DFT results

crystal  symmetry  case  theory  E_surf [J m⁻²]
GeSiO4  P3121  (01-11) surface, ending in half a plane of GeO2 over GeO2 and Si  r²SCAN  1.4